DFT results

compound  symmetry  theory  result
LiSrC<sub>3</sub>O<sub>3</sub>N<sub>3</sub>  No. 15  r²SCAN  average atomic basin volume of lithium from Bader analysis 3.1 Å3; average atomic basin volume of strontium from Bader analysis 17.3 Å3; average atomic basin volume of carbon from Bader analysis 4.0 Å3; average atomic basin volume of oxygen from Bader analysis 15.4 Å3; average atomic basin volume of nitrogen from Bader analysis 13.8 Å3
LaPd<sub>2</sub>ZnAl  No. 129  r²SCAN  average atomic basin volume of lanthanum from Bader analysis 22.3 Å3; average atomic basin volume of palladium from Bader analysis 25.4 Å3; average atomic basin volume of zinc from Bader analysis 15.8 Å3; average atomic basin volume of aluminum from Bader analysis 9.2 Å3
CsCrCl<sub>3</sub>  No. 15  r²SCAN+U+rVV10  average atomic basin volume of cesium from Bader analysis 36.6 Å3; average atomic basin volume of chromium from Bader analysis 11.2 Å3; average atomic basin volume of chlorine from Bader analysis 29.7 Å3
SrScGa  No. 129  r²SCAN  average atomic basin volume of strontium from Bader analysis 23.9 Å3; average atomic basin volume of scandium from Bader analysis 14.4 Å3; average atomic basin volume of gallium from Bader analysis 47.7 Å3